First-principles data

With r²SCAN+rVV10, we obtain for GeS(100) with a RuO2(101) overlayer (remark: this method failed a lab check: work of separation) an ideal work of separation of 0.989 J m-2. With r²SCAN+rVV10, we obtain for MgF2(100) with a δ-NbN(100) overlayer (remark: this method failed a lab check: work of separation) an ideal work of separation of 1.06 J m-2.